Calculated properties

calcium monosilicide contact to silicon (100), with segregated Sr by DFT-r2SCAN -> interfacial energy 0.34 J/m^2
titanium aluminide contact to boron phosphide (001) by DFT-r2SCAN -> interfacial energy 0.88 J/m^2
PdSn3 on 4H-SiC(0001) by DFT-r2SCAN -> interfacial energy 1.63 J/m^2
IrSn on diamond(111) by DFT-r2SCAN -> interfacial energy 3.38 J/m^2
MoPt2Si3 contact to germanium (110) by DFT-r2SCAN -> interfacial energy 0.77 J/m^2
tantalum disilicide contact to silicon (110), with segregated H by DFT-r2SCAN -> interfacial energy 1.50 J/m^2
ScRh contact to F-terminated diamond (100) by DFT-r2SCAN -> interfacial energy -2.39 J/m^2
Sb on Ga2AsP(110) by DFT-r2SCAN -> interfacial energy 0.62 J/m^2
PdBi2 on β-Ga2O3(001) by DFT-r2SCAN -> interfacial energy 1.42 J/m^2
TiCu on 3C-SiC(001) by DFT-r2SCAN -> interfacial energy 0.45 J/m^2
gadolinium contact to cadmium telluride (001) by DFT-r2SCAN -> interfacial energy -1.84 J/m^2
MoRh3 contact to 4H-SiC (000-1) by DFT-r2SCAN -> interfacial energy 0.28 J/m^2
niobium monosulfide contact to β-Ga2O3 (010) by DFT-r2SCAN -> interfacial energy 0.70 J/m^2
YAu contact to AlGaN2 (0001) by DFT-r2SCAN -> interfacial energy 0.04 J/m^2
MgRh on AlN(0001) by DFT-r2SCAN -> interfacial energy 2.03 J/m^2
zinc contact to aluminum nitride (10-10) by DFT-r2SCAN -> interfacial energy 1.64 J/m^2
IrGa contact to boron phosphide (001) by DFT-r2SCAN -> interfacial energy 0.64 J/m^2
Gd3Si5 on 6H-SiC(0001) by DFT-r2SCAN -> interfacial energy 1.73 J/m^2
Lu5Si3 contact to silicon (100), with segregated In by DFT-r2SCAN -> interfacial energy 0.86 J/m^2
Zr2Si on diamond(001) by DFT-r2SCAN -> interfacial energy 3.58 J/m^2
NbPt2 on Ge(111) by DFT-r2SCAN -> interfacial energy 0.60 J/m^2
Pt2Si on Si(110), with segregated Te by DFT-r2SCAN -> interfacial energy 0.65 J/m^2
zirconium nitride contact to cadmium sulfide (0001) by DFT-r2SCAN -> interfacial energy 0.51 J/m^2
potassium contact to AlGaSb2 (110) by DFT-r2SCAN -> interfacial energy -0.62 J/m^2